{"compound": "ordered Hg₀.₅Cd₀.₅S", "space_group": "Pna2₁, orthorhombic", "system": "Co on the Cd site (Co_Cd)", "method": "r2SCAN+rVV10 with HSE06 band edges", "ε(+1/0) − Ev [eV]": 0.13, "Ec − ε(+1/0) [eV]": 1.20}
{"compound": "L12 FePt₃", "space_group": "Pm3̄m, cubic", "system": "-0.8% strain applied along the [111] axis", "method": "PBEsol", "remark": "not the ground state", "density of electronic states g(E) within roughly 0.2 eV on either side of the Fermi level [states/eV per atom]": 1.196, "average band velocity magnitude at EF [10⁵ m/s]": 3.052, "spin polarisation near the Fermi level [%]": -42.78, "highest spin moment of any atom [μB]": 3.192, "elastic strain energy [meV/atom]": 0.946, "uniaxial stress σ (positive in tension) [GPa]": -2.604, "measured": "unstrained FePt3 (Cu3Au type, Pm-3m): ordered moment = 3.3 μB (for Fe, atomically ordered, neutron diffraction)"}